DFT results

r2SCAN+rVV10 predicts that bcc Mo(110) grown on hexagonal PbI$_2$(0001), fit 2 (remark: this method failed a lab check: work of separation) has a W$_{sep}$ of 1.14 J m⁻².
MACE-MPA-0 (machine-learned potential) predicts that the $\mathrm{Cu_{Pd}}$ defect in monoclinic Fe1 Ni7 Pd2 (P2/m, monoclinic) (1 in 6) has a ΔE$_{sub}$ of -0.1 eV.
r2SCAN+rVV10 gives churchite-(Y) (YPO$_4$·2H$_2$O) an electron effective mass m* of 0.57 m_e.
r2SCAN+rVV10 predicts that monoclinic Bi2 Ga3 In2 (C2/m, monoclinic) has a lightness (L*) of 91, a color coordinate a* of 1, a yellowness (b*) of 1 and a C* value in CIELAB color space of 1.
r²SCAN predicts that trigonal Ca1 Fr2 I6 Zn1 (P$\bar{3}$m1, trigonal) has a V/N of 44 Å^3/atom.
PBEsol predicts that tetragonal Al2 Fe1 Rh1 (P4/mmm, tetragonal) (on the lattice of FeCoAl2) has an electronic density of states near the Fermi level (within about 0.2 eV) of 0.641 states/eV per atom, a mean Fermi velocity ⟨v$_F$⟩ of 3.393 10⁵ m/s, a degree of spin polarisation around E$_F$ of -38.71 %, a G$_{Hill}$ of 151.8 GPa, a VRH-averaged elastic modulus E of 385.4 GPa and an elastic constant C$_{11}$ of 438.2 GPa.
r2SCAN+rVV10 predicts that InHfTe2 (R3m) has an In 5s partial density of states at the Fermi level per eV per In atom of 0.064, an In 5p partial density of states at the Fermi level per eV per In atom of 0.59, a Hf 5d partial density of states at the Fermi level per eV per Hf atom of 0.88, a Te 5s partial density of states at the Fermi level per eV per Te atom of 0.019 and a Te 5p partial density of states at the Fermi level per eV per Te atom of 0.082.
r2SCAN+rVV10 predicts that hexagonal AcCl$_3$(10$\bar{1}$0) grown on tetragonal TeO$_2$(100) has a W$_{sep}$ of 0.601 J m⁻², a shortest interatomic distance across the interface of 2.44 Å and a potential step due to the interface dipole of 1.85 eV.